Computed values

CsKCdSe<sub>2</sub> (cesium potassium cadmium selenide) (P-4m2) by LDA (remark: doubtful) → ε<sub>s</sub> 9.7
BaSrO2 (R-3m), -3% biaxial strain in the (0001) plane by PBEsol+D3(BJ) → ε<sub>s</sub> 29.8